DFT results

orthorhombic RbLaCdS3 (space group Cmcm, #63); r2SCAN + spin-orbit coupling; r2SCAN gap with the coupling 2.97 eV
R-3 ZnSnF6(01-12) on Pbam Ca2SnO4(010); r2SCAN+rVV10 with HSE06 band edges; valence offset (film less substrate) -2.14 eV; conduction offset (film less substrate) -0.289 eV
amorphous ZrxSi1−xO2 (x = 0.7)/GaN; r2SCAN with hybrid band edges (remark: a learned potential made the glass; this method failed a lab check: barrier for electrons); electron barrier 1.96 eV
In6MoO12 (space group R-3); PBEsol+DMFT; largest lasting moment of a d shell in the paramagnet 0.047 μB; largest instantaneous moment of a d shell 1.545 μB
rhombohedral MgRh2IrO6 (space group R3, #146); r2SCAN meta-GGA; electron mass (along c) 17 m_e
Ca3Ir3Si8 (space group F-43m), 193Ir Mössbauer spectrum; r2SCAN meta-GGA; isomer shift against Ir metal (Ir) 0.35 mm/s
rhombohedral KNbO3 (space group R3m), element: O; harmonic phonons in HSE06 (as a correction to r2SCAN's); root-mean-square displacement of O along one axis at 0 K by HSE06 0.0571 Å; root-mean-square displacement of O along one axis at 298 K by HSE06 0.082 Å
Ti2GeN (space group P63/mmc); TM; formation energy -1.32 eV/atom
tetragonal CaAuF4 (space group I4/mcm, #140); r2SCAN meta-GGA; mean Bader charge (Ca) 1.71 e; mean Bader charge (Au) 1.19 e; mean Bader charge (F) -0.72 e
LiInS2 (space group P-4m2); TM; hole mass (harmonic mean over directions) 0.599 m_e
cubic MgZrIrIn (space group F-43m, #216); r2SCAN meta-GGA; electron Frohlich coupling 0.651; electron polaron binding 15 meV; electron polaron mass 1.2 m_e; hole Frohlich coupling 0.502; hole polaron binding 12 meV; hole polaron mass 0.75 m_e
monoclinic Hf2Cr3Fe (space group C2/m, #12); r2SCAN meta-GGA; plasma frequency 3.15 eV; rms Fermi velocity 3.21 ×10⁵ m/s; resistivity times mean free path 17.1 ×10⁻¹⁶ Ω m²; lowest plasma frequency 2.99 eV; highest plasma frequency 3.45 eV; resistivity times mean free path along best axis 15.0 ×10⁻¹⁶ Ω m²